Computed values

Ta2P2TeSe [C2]; TPSS (remark: doubtful: it includes the strain energy of another functional's geometry); enthalpy of mixing ΔH_mix from the Immm end members TaPSe and TaPTe 27.98 meV atom⁻¹